Computed values

Calculations on cubic BaMg3Au (No. 221) with r²SCAN yield an average QTAIM atomic volume of Ba of 34.6 Å^3, an average QTAIM atomic volume of Mg of 13.4 Å^3 and an average QTAIM atomic volume of Au of 68.3 Å^3.
With r²SCAN, we obtain for Gd2CF2 (P-3m1) a lattice vibrational free energy at 50 K of 44 meV/atom, a lattice vibrational free energy at 100 K of 42 meV/atom, a lattice vibrational free energy at 200 K of 28 meV/atom, a lattice vibrational free energy at 298 K of 5 meV/atom, a lattice vibrational free energy at 600 K of -108 meV/atom and a lattice vibrational free energy at 1000 K of -314 meV/atom.
With GW (G0W0 from r²SCAN), we obtain for tetragonal Rb3ZnH5 (No. 140) a calculated VBM–CBM gap of 5.90 eV.
Calculations on tetragonal FeZn2(1 1 0) (No. 139) (slab thickness = 9.1 Å) with PBEsol yield a work function of 4.39 eV.
With r²SCAN, we obtain for trigonal SrCaAg2As2 (No. 164) (T/K = 300) a cubic anharmonic force as a percentage of the harmonic force at classical thermal displacements of 22, a Γ_4ph as a percentage of Γ_total for heat-carrying phonons of 16 and an off-diagonal contribution to lattice thermal conductivity in percent of 8.
With LDA, we obtain for Zr3Ir2RhAl3 (P-62m) (remark: doubtful: it includes the strain energy of another functional's geometry) a formation energy of -0.91 eV per atom.
With r²SCAN, we obtain for tetragonal LaZn2PN4(1 0 0) (No. 121) (top layer 2 N, then LaZn2P, from the bulk band edges) a surface electron affinity χ of 3.57 eV.
Calculations on YAuZn11 (C2/m) with r²SCAN yield an optical absorption per unit volume of a small spherical particle in water between 400 and 700 nm of 11 μm²/μm³ and an optical absorption per unit volume of a small spherical particle in water between 700 and 1350 nm of 3.6 μm²/μm³.